DFT results

## Ba2V2O7 (C2/m)
r2SCAN results
remark: without LO-TO splitting
top zone-centre optical mode: 908 cm^-1

## BaIrPb (P4/nmm)
OFR2 results
average DOS within approximately ±0.2 eV of the Fermi level: 0.729 states/eV per atom